DFT results

Compound, Space group, System, Theory, Remark, Result, measured
Cs2RbPuCl6, "P2_1/c, no. 14", -, r²SCAN+U, -, magnitude of e²qQ/h at the Rb site 3.06 MHz; highest zero-field quadrupole resonance frequency of the Rb nuclei 1.54 MHz, -
GaP(110) contacted by TaRu(101), -, -, r²SCAN+rVV10 with HSE06 band edges, this method failed a lab check: a barrier's change between two metals on one substrate, n-type barrier height 0.81 eV; p-type barrier height 1.40 eV, -
YNi6Si4, "P-6m2, no. 187", "(10-10) facet, top layer Y, then Ni", r2SCAN, -, workfunction 2.70 eV, -
KFe3Ti3NbO12, "R3, no. 146", -, r²SCAN+U, the magnetic order is undecided, largest local moment 3.44 μB; magnetization 0.65 T; magnetic energy difference ΔE = E_other − EFM (lowest-energy other order) 0.0 meV per magnetic atom, -
Rh3Ir2Pd, "P4/mmm, no. 123", -, r2SCAN, -, Pd-site Vzz 1.60 ×10²¹ V/m²; (Vxx − Vyy)/Vzz at the Pd site 0.00; magnitude of e²qQ/h at the Pd site 25.5 MHz; highest zero-field quadrupole resonance frequency of the Pd nuclei 7.66 MHz, -
periclase (magnesium oxide), -, Na–Al defect pair (Na_Mg–Al_Mg), HSE06, shallow levels aren't counted, stable charge state for all Fermi levels in the gap 0 e, -
Mg4In5Ga, P-1, -, r²SCAN+rVV10, -, B0 50 GPa, -
Sc2Ti2O7, C2/m, -, HSE06, -, ΔEf -3.39 eV atom⁻¹, -
Zr2Co6B, Fm-3m, "neutral Zr vacancy, 36-atom cell", HSE06, -, "near-Fermi-level density of states (DOS, window half-width ≈ 0.4 eV) 0.247 states/eV per atom; DOS spin polarization near EF -33.64 %; net spin magnetic moment per cell 25.47 μB; maximum site-projected spin moment 1.608 μB", -
CuAl2-type dichromium boride, -, "(110) facet, top layer 2 Cr, then Cr", r2SCAN, -, workfunction 4.84 eV, Cr2B (phase not stated): work function = 2.58 eV (298 K)
"Pm-3m HfRu(110) on Fm-3m Ca(110), fit 2", -, -, r²SCAN+rVV10, -, separation work 1.97 J m⁻²; shortest interfacial contact distance 3.02 Å; contact potential difference 1.58 eV, -
CuMn2P2N5, "Cmc2_1, no. 36", -, r²SCAN+U, -, B0 175 GPa, -